Simulation summary

MgMnAl (#47)
functional: r2SCAN
remark: doubtful
cell volume (3 atoms): 59.14 Å³
volume per atom: 19.71 Å³

Zr2NbAu (#123)
functional: PET-MAD-S 1.6 (machine-learned potential)
cell volume (Z = 1): 80.39 Å³
volume per atom: 20.10 Å³

LuRu (Pm-3m)
functional: r2SCAN
cell volume (Z = 1): 36.62 Å³

rocksalt BaTe
functional: r²SCAN+rVV10
cell volume: 345.3 Å³
number of atoms in the cell: 8

Se (R-3)
functional: LDA
cell volume (hexagonal axes, 18 atoms): 425.4 Å³
volume per atom: 23.63 Å³

spinel ZnGa2O4
functional: r2SCAN
cell volume (56 atoms): 580.7 Å³
volume per atom: 10.37 Å³

Hf3GeSn2 (#156)
functional: r2SCAN
cell volume: 150.0 Å³
number of formula units Z: 1

HfTe2 (#166)
functional: optB88-vdW
cell volume (hexagonal axes, 18 atoms): 576.9 Å³

CsFeAlH6 (#149)
functional: r2SCAN
cell volume: 105.6 Å³
number of atoms in the cell: 9

SnSi2CGe2 (Cm)
functional: r2SCAN
cell volume: 226.3 Å³
number of formula units Z: 2

Sc2MgO (#166)
functional: r²SCAN+rVV10
cell volume (hexagonal axes): 205.3 Å³
number of formula units Z: 3

SrSn3Se4 (#166)
functional: r²SCAN+rVV10
cell volume (hexagonal axes, 24 atoms): 674.2 Å³

CaGd2ThAs4 (#13)
functional: r²SCAN+rVV10
cell volume (16 atoms): 418.7 Å³

gray As (#166)
functional: LDA
cell volume (hexagonal axes, 6 atoms): 123.2 Å³

CaLaCuTe2Se (#63)
functional: r²SCAN+rVV10
cell volume: 667.9 Å³
number of atoms in the cell: 24

B2AsSb (#160)
functional: SOGGA
cell volume (hexagonal axes, 12 atoms): 187.7 Å³

FeGa2Se4 (#111)
functional: r²SCAN+rVV10
cell volume (Z = 1): 166.5 Å³

Ti3CN2 (#65)
functional: GFN1-xTB (tight binding)
cell volume (Z = 4): 226.2 Å³
volume per atom: 9.424 Å³

TiAg2 (#191)
functional: r2SCAN
cell volume: 50.80 Å³
number of formula units Z: 1

MoNi3 (#47)
functional: r2SCAN
cell volume: 46.65 Å³
number of atoms in the cell: 4
volume per atom: 11.66 Å³

Co3Pt3Ni2 (Immm)
functional: PET-OMat-S (machine-learned potential)
cell volume (Z = 2): 204.6 Å³

V2Mo (#69)
functional: PBEsol
cell volume: 164.7 Å³
number of formula units Z: 4

Zn3Ga2O6 (#160)
functional: SevenNet-l3i5 (machine-learned potential)
cell volume (hexagonal axes): 381.7 Å³
number of atoms in the cell: 33

Rh6Zn5Sn (#65)
functional: r2SCAN
cell volume (24 atoms): 331.7 Å³
volume per atom: 13.82 Å³